Simulation summary

monoclinic VOF (P21/c) by r2SCAN+U -> field gradient Vzz (V) 3.16 ×10²¹ V/m², field gradient's asymmetry (V) 0.42, quadrupole coupling size (V) 3.98 MHz, highest NQR line (V) 0.837 MHz, field gradient Vzz (O) -1.59 ×10²¹ V/m², field gradient's asymmetry (O) 0.81
Sr5Rh2Zn5 (C2/m) by DFT-r2SCAN -> shear modulus 16.4 GPa, Young's modulus 41.9 GPa, Poisson ratio 0.28, density 4.95 g/cm³, hydrostatic bulk modulus 31.2 GPa, universal anisotropy index 0.34
tetragonal InCd2AgS4 (I-42m), -4.5% biaxial strain in the (001) plane, other dimensions held by DFT-PBEsol -> energy relative to the unstrained cell 44.96 meV/atom, mean in-plane stress, positive in tension -7.294 GPa
rhombohedral PbSrTe2 (R-3m) by r2SCAN+rVV10 -> energy of formation -1.24 eV/atom
monoclinic VBa2Se4 (P21/m), at 600 K by r2SCAN+rVV10 -> lattice thermal conductivity within one 100 nm grain (a) 0.46 W/(m K), lattice thermal conductivity within one 100 nm grain (b) 0.54 W/(m K), lattice thermal conductivity within one 100 nm grain (c) 0.55 W/(m K)
triclinic C5H8N2O (P-1) by r2SCAN+rVV10 -> electrons per atom (filled shells, C 2p) 2.7, band centre from the valence band top (filled shells, C 2p) -4.37 eV, electrons per atom (filled shells, H 1s) 0.7, band centre from the valence band top (filled shells, H 1s) -5.49 eV, electrons per atom (filled shells, O 2p) 4.7, band centre from the valence band top (filled shells, O 2p) -2.42 eV
cubic KClO4 by DFT-r2SCAN -> energy of formation -0.68 eV/atom; vs experimental value: KClO4 (Pnma): formation enthalpy = -433 kJ/mol (298 K)
trigonal NbFe3Sr3Si2O14 (P321) by r2SCAN+U -> highest mode slope 3.7 cm-1/GPa, highest mode Gruneisen parameter 0.36, least Gruneisen parameter of modes from 50 cm-1 -0.8, bulk modulus 96 GPa
tetragonal MgCaRb2As2 (P-4m2), on the lattice of Rb2CaMgSb2 by SOGGA -> lowest optical phonon at the zone centre (negative if imaginary) 47.04 cm⁻¹
monoclinic MgBi2O5 (P21/c) by DFT-r2SCAN -> energy above hull 97 meV/atom, cohesive energy 4.04 eV/atom, density 7.40 g/cm³, formation energy with spin-orbit coupling -1.362 eV/atom
rhombohedral Rh4TaMg3 (R-3m) by DFT-r2SCAN -> permittivity at 633 nm (ε1) -1.2, permittivity at 633 nm (ε2) 20
orthorhombic MnBaS2 (Cmcm) by r2SCAN+rVV10 -> elastic constant (C44) 9.5 GPa, elastic constant (C55) 27.1 GPa, elastic constant (C66) 45.3 GPa
glassy S0.5Te0.45As0.05 by r2SCAN+rVV10 (remark: a learned potential made the glass; its conductivities tend to be high) -> Cahill-Pohl minimum thermal conductivity at 300 K 0.26 W/(m K), Cahill-Pohl minimum thermal conductivity at high temperature 0.27 W/(m K), longitudinal speed of sound 2.28 km/s, transverse speed of sound 1.20 km/s
rhombohedral Mg3SeO6 (R-3), at 600 K by DFT-r2SCAN -> frequency below which heat is carried in 100 nm grains (50%) 113 cm-1, frequency below which heat is carried in 100 nm grains (90%) 225 cm-1
FeCo5Al4 (P4/mmm), (110) surface by DFT-r2SCAN -> surface energy 2.33 J/m2
hexagonal MgS (P63mc) by DFT-r2SCAN -> energy of formation -1.65 eV/atom; vs experimental value: MgS (Fm-3m): formation enthalpy = -346 kJ/mol, or -1.793 eV/atom (298.15 K)
hexagonal Ag4Mg5 (P63/mcm) by DFT-r2SCAN -> mean Bader charge (Mg) 1.51 e, mean Bader charge (Ag) -1.88 e
Zr5Te4 (I4/m) by DFT-HSE06 -> calculated band gap 0.00 eV
scheelite-type YVO4 (I41/a) by PET-OMAD-S (machine-learned potential) -> lowest optical phonon at the zone centre (negative if imaginary) 149.4 cm⁻¹
cubic VMn2Si (Fm-3m) by DFT-r2SCAN -> mean Bader charge (Mn) -0.24 e, mean Bader charge (V) 0.93 e, mean Bader charge (Si) -0.45 e
BaAg2Hg2O4 (P4/nbm) by r2SCAN + spin-orbit coupling -> undoped Seebeck coefficient with scattering by density of states (900 K) -786 μV/K
tetragonal ZnRu5Ti4 (P4/mmm) by DFT-r2SCAN -> interband ε2 (3 eV) 30, interband ε2 (5 eV) 13
triclinic Zr3WP8O28 (P1) by DFT-r2SCAN -> energy of formation -2.67 eV/atom
Zr2Ge (Pnma) by DFT-r2SCAN -> magnetisation 0.13 T, spin polarisation at Fermi level -15 %
SrTiF5 (C2/c) by r2SCAN+U -> mean Bader basin volume (Sr) 16.5 Å³, mean Bader basin volume (Ti) 8.2 Å³, mean Bader basin volume (F) 13.6 Å³
Fe3O2F4 (P1) by r2SCAN+U -> magnetisation 0.11 T
anatase-type TaON, at 300 K by DFT-r2SCAN -> median speed (heat carriers along the worst direction) 2.1 km/s, median lifetime (heat carriers along the worst direction) 73 ps
orthorhombic VCaLiO4 (Cmcm), at 300 K by DFT-r2SCAN -> frequency below which heat is carried (50%) 75 cm-1, frequency below which heat is carried (90%) 195 cm-1
monoclinic Pb2VO8Se2Cl (P21) by HSE06+D3 -> energy of formation -1.35 eV/atom
rhombohedral GeSb2Te4 (R3m) by DFT-r2SCAN -> r2SCAN gap without the coupling 0.25 eV
I4/mcm Ir3Si(001) on Fm-3m TaC(100) by r2SCAN+rVV10 -> work of separation 4.11 J/m², shortest distance across 2.06 Å, contact potential 1.85 eV
rhombohedral InSc3S6 (R3), Se dopant on a S site (site 2 of 2), 1 in 24 by DFT-r2SCAN -> substitution energy 0.43 eV